First-principles data

Crystal, Symmetry, Theory, ε_1 at 633 nm, Imaginary part of the dielectric constant at a wavelength of 633 nm
Ag₂Ga₆Al, "P6̄m2, #187", r²SCAN, -48, 18